Within MACE-MPA-0 (machine-learned potential), Mg₆S₃Se₂Te (R3m, no. 160) is found to have a unit cell volume (hexagonal axes, 36 atoms) of 949.4 Å³.

MgHgSeTe (Pmm2) was studied in DFT-PBEsol, where its unit cell volume equals 122.4 Å³ and its number of formula units Z equals 1.

InGa₂AlP₄ (Pm, no. 6) was studied in DFT-PBE, where its unit cell volume (8 atoms) equals 177.2 Å³ and its volume per atom equals 22.15 Å³.

SrCu4Sn2 (I4/mcm) was studied in PET-MAD-S 1.6 (machine-learned potential), where its unit cell volume equals 516.9 Å³ and its number of atoms in the cell equals 28.

Within r²SCAN+D3(BJ)-ATM, YScAl₂N₄ (P4mm, no. 99) is found to have a unit cell volume of 87.72 Å³ and a number of atoms in the cell of 8.

Within AM05, Ti5Ge3 (P63/mcm) is found to have a unit cell volume of 249.9 Å³, a number of formula units Z of 2 and a volume per atom of 15.62 Å³.

ZnSnCl₆ (R3̄, no. 148) was studied in DFT-r2SCAN, where its unit cell volume (hexagonal axes) equals 556.8 Å³, its number of atoms in the cell equals 24 and its volume per atom equals 23.20 Å³.

FePtNi₃ (I4mm, no. 107) was studied in EAM (force field), where its unit cell volume equals 115.6 Å³ and its number of formula units Z equals 2.

Within PET-OMat-S (machine-learned potential), Mg2Cd5O7 (Imm2) is found to have a unit cell volume (28 atoms) of 434.9 Å³.

Within DFT-r2SCAN, HfPd₈In₂ (C2/m, no. 12) is found to have a unit cell volume (22 atoms) of 355.7 Å³ and a volume per atom of 16.17 Å³.

Within r²SCAN+rVV10, Cs2HfO3 (Cmcm) is found to have a unit cell volume of 601.4 Å³ and a number of atoms in the cell of 24.

Within DFT-r2SCAN, Si₃C (Pmn2₁, no. 31) is found to have a unit cell volume (Z = 2) of 118.0 Å³ and a volume per atom of 14.75 Å³.

Ta₂Ru₃Cd₂ (I4/mmm, no. 139) was studied in DFT-r2SCAN, where its unit cell volume (Z = 2) equals 234.5 Å³.

ZrSi₂S₆ (P2/m, no. 10) was studied in r²SCAN+D4, where its unit cell volume equals 1433 Å³ and its number of formula units Z equals 6.

Within MACE-MPA-0+D3(BJ) (machine-learned potential), trigermanium tetranitride (I4̄3d, no. 220) is found to have a unit cell volume (28 atoms) of 323.8 Å³ and a volume per atom of 11.57 Å³.

ruthenium ditelluride (P2₁/m, no. 11) was studied in r²SCAN+rVV10, where its unit cell volume (Z = 2) equals 146.0 Å³.

Within DFT-r2SCAN, δ-NaAsSe₂ is found to have a unit cell volume of 1711 Å³, a number of formula units Z of 16 and a volume per atom of 26.74 Å³.

Within DFT-r2SCAN, BaAuCdGe₂ (I4̄m2, no. 119) is found to have a unit cell volume (Z = 2) of 236.6 Å³.

Within DFT-r2SCAN, Pa₃C₄ (I4̄3d, no. 220) is found to have a unit cell volume of 415.5 Å³ and a number of formula units Z of 4.

Ba₂LaTaO₆ (P2₁/c, no. 14) was studied in DFT-r2SCAN, where its unit cell volume equals 323.8 Å³ and its number of atoms in the cell equals 20.

RuPtCuAl (F4̄3m, no. 216) was studied in DFT-r2SCAN, where its unit cell volume equals 212.8 Å³ and its number of formula units Z equals 4.

La3Ag2NiGaSn2 (Amm2) was studied in DFT-r2SCAN, where its unit cell volume equals 432.6 Å³, its number of formula units Z equals 2 and its volume per atom equals 24.03 Å³.

Within DFT-PBE, YGa2 (P6/mmm) is found to have a unit cell volume of 63.50 Å³, a number of atoms in the cell of 3 and a volume per atom of 21.17 Å³.

rhombohedral germanium(II) selenide (R3m, no. 160) was studied in DFT-PBEsol, where its unit cell volume (hexagonal axes) equals 131.3 Å³ and its number of atoms in the cell equals 6.

CsAg₃F₆ (Cmmm, no. 65) was studied in DFT-r2SCAN, where its unit cell volume (Z = 2) equals 349.7 Å³.

BaIn₂Te₄ (C222, no. 21) was studied in r²SCAN+rVV10, where its unit cell volume equals 552.9 Å³ and its number of atoms in the cell equals 14.

Within HISS, KGeSb (P63mc) is found to have a unit cell volume of 191.6 Å³ and a number of formula units Z of 2.

LuIn₇ (P4/mmm, no. 123) was studied in DFT-r2SCAN, where its unit cell volume (8 atoms) equals 201.1 Å³.

YZrFe₄ (F4̄3m, no. 216) was studied in PET-OMat-S (machine-learned potential), where its unit cell volume (24 atoms) equals 362.6 Å³.

BaSrHf₂O₆ (P4/mmm, no. 123) was studied in DFT-PBEsol, where its unit cell volume equals 140.4 Å³ and its number of formula units Z equals 1.

Within OFR2, Al₃AsSb₂ (P3̄m1, no. 164) is found to have a unit cell volume of 128.3 Å³ and a number of atoms in the cell of 6.

Within DFT-PBEsol, Ti₂PtSi₂ (P4/mbm, no. 127) is found to have a unit cell volume (10 atoms) of 144.8 Å³.